DFT results

r²SCAN predicts that Ag4IClBr2 (I-4, tetragonal) has a heat of formation of -0.51 eV atom⁻¹.

HSE06+D3 gives CaPo (Fm-3m, cubic) a heat of formation of -1.64 eV atom⁻¹.

r²SCAN predicts that Na3MnRh2Se6 (C2/m, monoclinic) has a heat of formation of -0.88 eV atom⁻¹.

r²SCAN gives V4C3 (R-3m) a heat of formation of -0.58 eV atom⁻¹.

r²SCAN gives VMn4Ga (C2/m, monoclinic) a heat of formation of -0.19 eV atom⁻¹.

r2SCAN+U gives V4O3F9 (C2) a heat of formation of -2.96 eV atom⁻¹.

r2SCAN+rVV10 gives CsNaSn2I6 (R3, rhombohedral) a heat of formation of -0.93 eV atom⁻¹.

LDA predicts that CaYPd2 (P4/mmm, tetragonal) (remark: doubtful: it includes the strain energy of another functional's geometry) has a heat of formation of -0.78 eV atom⁻¹.

r²SCAN predicts that MnIrAl (P4/mmm) has a heat of formation of -0.68 eV atom⁻¹.

r²SCAN gives B1 NdTe (NM calculation) a heat of formation of -1.67 eV atom⁻¹. In the lab, NdTe (Fm-3m) shows a formation enthalpy of -72 kcal/mol (298 K).

r2SCAN+rVV10 predicts that Mg2Al2Se4S (P-3m1, trigonal) has a heat of formation of -1.24 eV atom⁻¹.

r²SCAN predicts that Sc2NiRh (Fm-3m, cubic) has a heat of formation of -0.75 eV atom⁻¹.

r²SCAN predicts that a random alloy of Zr2Si0.75Ir0.25 (I4/mcm, tetragonal) has a heat of formation of -0.77 eV atom⁻¹.

PBEsol predicts that GaAl4AsSb4 (Imm2) has a heat of formation of -0.15 eV atom⁻¹.

r²SCAN predicts that NbNi2Al5 (I4/mmm, tetragonal) has a heat of formation of -0.56 eV atom⁻¹.

MS2 gives K2LiCrH6 (P-3m1, trigonal) a heat of formation of -0.34 eV atom⁻¹.

PET-OMAD-S+D3(BJ) (machine-learned potential) gives BiSbSeTe2 (P2/m, monoclinic) a heat of formation of -0.24 eV atom⁻¹.

r²SCAN gives Y15C19 (P4/mnc, tetragonal) a heat of formation of -0.47 eV atom⁻¹.

BEEF-vdW gives Hg7S3Te4 (R3m, rhombohedral) (remark: doubtful: it includes the strain energy of another functional's geometry) a heat of formation of 0.01 eV atom⁻¹.

optB88-vdW gives Ag2CuSnSe4 (I-4) (remark: doubtful: it includes the strain energy of another functional's geometry) a heat of formation of -0.15 eV atom⁻¹.

r²SCAN gives CdInSbTe (R3m, rhombohedral) a heat of formation of -0.39 eV atom⁻¹.

r2SCAN+rVV10 gives Cs2MnSnTe4 (Fddd, orthorhombic) a heat of formation of -0.82 eV atom⁻¹.

r²SCAN predicts that LaZrN2 (Fd-3m, cubic) has a heat of formation of -1.74 eV atom⁻¹.

PET-MAD-S 1.6 (machine-learned potential) gives Sr2Tl3GaP4 (Cm, monoclinic) a heat of formation of -0.56 eV atom⁻¹.

r2SCAN+rVV10 predicts that Ca2In5Bi5 (C2/m, monoclinic) has a heat of formation of -0.25 eV atom⁻¹.

r²SCAN predicts that Y3PdGa3Ge2 (P-62m) has a heat of formation of -0.85 eV atom⁻¹.

r²SCAN gives Ca2Ag2Sn (P4/mbm) a heat of formation of -0.41 eV atom⁻¹.

r²SCAN gives ScMgB4 (P6/mmm, hexagonal) a heat of formation of -0.54 eV atom⁻¹.

HSE06 gives TbCuTeS (P21/c, monoclinic) a heat of formation of -1.38 eV atom⁻¹.

r2SCAN+SOC gives Ba5Ga (P4/mmm, tetragonal) (remark: doubtful: it includes the strain energy of another functional's geometry) a heat of formation of -0.12 eV atom⁻¹.

SevenNet-0 (machine-learned potential) predicts that B8 AlP has a heat of formation of -0.43 eV atom⁻¹. Measurements on AlP (zincblende, F-43m) find a formation enthalpy of -164.4 kJ/mol (298.15 K).

r2SCAN+rVV10 predicts that CsReBr6 (C2/c) has a heat of formation of -0.84 eV atom⁻¹.